Calculated properties

| Compound | Symmetry | System | Functional | Resistivity ρ at 300 K [uOhm cm] |
|---|---|---|---|---|
| Sn<sub>2</sub>PdAg | P-3m1, trigonal | keeping the AgCuSn<sub>2</sub> lattice | DFT (PBEsol) | 12.5 |